Simulation summary

LaLuO3 [Pnma]; Boltzmann equation in r2SCAN; share of the lattice thermal conductivity that is tunnelling between modes at 300 K by the Boltzmann equation in r2SCAN 16.13 %; ratio of the best direction's lattice thermal conductivity to the worst's at 300 K by the Boltzmann equation in r2SCAN 1.05; lattice thermal conductivity in its worst direction at 300 K by the Boltzmann equation in r2SCAN 2.79 W/(m K); mean width of the phonons, as a share of their frequency, at 300 K by the Boltzmann equation in r2SCAN 4.11 %; mean lattice thermal conductivity at 300 K by the Boltzmann equation in r2SCAN 2.86 W/(m K)
Th2N2Te [I4/mmm, #139]; Boltzmann equation in r2SCAN; share of the lattice thermal conductivity that is tunnelling between modes at 300 K by the Boltzmann equation in r2SCAN 1.00 %; ratio of the best direction's lattice thermal conductivity to the worst's at 300 K by the Boltzmann equation in r2SCAN 5.07; lattice thermal conductivity in its worst direction at 300 K by the Boltzmann equation in r2SCAN 2.85 W/(m K); mean width of the phonons, as a share of their frequency, in r2SCAN at 300 K 0.9 %; mean lattice thermal conductivity in r2SCAN at 300 K 10.59 W/(m K)
molybdenite (molybdenum disulfide) [P6_3/mmc, #194]; Boltzmann equation in r2SCAN+rVV10; share of the lattice thermal conductivity that is tunnelling between modes at 300 K by the Boltzmann equation in r2SCAN 0.06 %; ratio of the best direction's lattice thermal conductivity to the worst's at 300 K by the Boltzmann equation in r2SCAN 23.06; lattice thermal conductivity in its worst direction at 300 K by the Boltzmann equation in r2SCAN 4.34 W/(m K); mean width of the phonons, as a share of their frequency, at 300 K by the Boltzmann equation in r2SCAN 0.19 %; mean lattice thermal conductivity in r2SCAN with dispersion forces at 300 K 68.0 W/(m K); vs experiment: thermal conductivity 50 W/(m K) (multilayer, approximate)
Ac3BiO7 [Cmcm, #63]; Boltzmann equation in r2SCAN; share of the lattice thermal conductivity that is tunnelling between modes at 300 K by the Boltzmann equation in r2SCAN 14.39 %; ratio of the lattice thermal conductivity in r2SCAN at 300 K in the best direction to that in the worst 1.99; lattice thermal conductivity in r2SCAN at 300 K in the worst direction 1.87 W/(m K); mean width of the phonons, as a share of their frequency, in r2SCAN at 300 K 4.4 %; mean lattice thermal conductivity at 300 K by the Boltzmann equation in r2SCAN 2.76 W/(m K)
lithium zinc thiophosphate [I-4, #82]; Boltzmann equation in r2SCAN+rVV10; share of the lattice thermal conductivity that is tunnelling between modes at 300 K by the Boltzmann equation in r2SCAN 2.00 %; ratio of the best direction's lattice thermal conductivity to the worst's at 300 K by the Boltzmann equation in r2SCAN 1.31; lattice thermal conductivity in its worst direction at 300 K by the Boltzmann equation in r2SCAN 4.38 W/(m K); mean width of the phonons, as a share of their frequency, at 300 K by the Boltzmann equation in r2SCAN 1.80 %; mean lattice thermal conductivity at 300 K by the Boltzmann equation in r2SCAN 4.83 W/(m K)
Mg3WN4 [Pmn2_1, #31]; Boltzmann equation in r2SCAN; share of the lattice thermal conductivity that is tunnelling between modes at 300 K by the Boltzmann equation in r2SCAN 0.63 %; ratio of the best direction's lattice thermal conductivity to the worst's at 300 K by the Boltzmann equation in r2SCAN 1.32; lattice thermal conductivity in its worst direction at 300 K by the Boltzmann equation in r2SCAN 31.69 W/(m K); mean width of the phonons, as a share of their frequency, at 300 K by the Boltzmann equation in r2SCAN 0.66 %; mean lattice thermal conductivity at 300 K by the Boltzmann equation in r2SCAN 37.41 W/(m K); mean lattice thermal conductivity in r2SCAN at 300 K in grains of 20 nm 7.05 W/(m K)
Mg3HgTe4 [P-43m]; Boltzmann equation in r2SCAN+rVV10; share of the lattice thermal conductivity that is tunnelling between modes at 300 K by the Boltzmann equation in r2SCAN 3.84 %; ratio of the best direction's lattice thermal conductivity to the worst's at 300 K by the Boltzmann equation in r2SCAN 1.00; lattice thermal conductivity in r2SCAN with dispersion forces at 300 K in the worst direction 2.26 W/(m K); mean width of the phonons, as a share of their frequency, at 300 K by the Boltzmann equation in r2SCAN 1.91 %; mean lattice thermal conductivity at 300 K by the Boltzmann equation in r2SCAN 2.26 W/(m K)
beta-NaFeO2-type cadmium germanium nitride; Boltzmann equation in r2SCAN+rVV10; share of the lattice thermal conductivity that is tunnelling between modes at 300 K by the Boltzmann equation in r2SCAN 0.00 %; ratio of the best direction's lattice thermal conductivity to the worst's at 300 K by the Boltzmann equation in r2SCAN 1.23; lattice thermal conductivity in its worst direction at 300 K by the Boltzmann equation in r2SCAN 23.55 W/(m K); mean width of the phonons, as a share of their frequency, at 300 K by the Boltzmann equation in r2SCAN 0.70 %; mean lattice thermal conductivity at 300 K by the Boltzmann equation in r2SCAN 26.85 W/(m K)
stannite CuZn2GaSe4 [I-42m]; Boltzmann equation in r2SCAN; share of the lattice thermal conductivity that is tunnelling between modes at 300 K by the Boltzmann equation in r2SCAN 2.00 %; ratio of the best direction's lattice thermal conductivity to the worst's at 300 K by the Boltzmann equation in r2SCAN 1.08; lattice thermal conductivity in its worst direction at 300 K by the Boltzmann equation in r2SCAN 9.17 W/(m K); mean width of the phonons, as a share of their frequency, at 300 K by the Boltzmann equation in r2SCAN 1.40 %; mean lattice thermal conductivity in r2SCAN at 300 K 9.42 W/(m K)
CdAlAsSe [R3m, #160]; Boltzmann equation in r2SCAN+rVV10; share of the lattice thermal conductivity that is tunnelling between modes at 300 K by the Boltzmann equation in r2SCAN 0.46 %; ratio of the best direction's lattice thermal conductivity to the worst's at 300 K by the Boltzmann equation in r2SCAN 1.39; lattice thermal conductivity in its worst direction at 300 K by the Boltzmann equation in r2SCAN 9.02 W/(m K); mean width of the phonons, as a share of their frequency, at 300 K by the Boltzmann equation in r2SCAN 0.91 %; mean lattice thermal conductivity at 300 K by the Boltzmann equation in r2SCAN 11.36 W/(m K)
lutetium scandate [P6_3cm, #185]; Boltzmann equation in r2SCAN; share of the lattice thermal conductivity that is tunnelling between modes at 300 K by the Boltzmann equation in r2SCAN 7.40 %; ratio of the best direction's lattice thermal conductivity to the worst's at 300 K by the Boltzmann equation in r2SCAN 1.17; lattice thermal conductivity in its worst direction at 300 K by the Boltzmann equation in r2SCAN 8.13 W/(m K); mean width of the phonons, as a share of their frequency, at 300 K by the Boltzmann equation in r2SCAN 1.99 %; mean lattice thermal conductivity in r2SCAN at 300 K 9 W/(m K); vs experiment: LuScO3 (cubic sesquioxide, Ia-3): thermal conductivity 3.9 W/(m K) (single crystal, undoped)